We ran r2SCAN+rVV10 on Ag(001)/baddeleyite-structured ZrO2(111) and found that its interface spacing is 2.04 Å.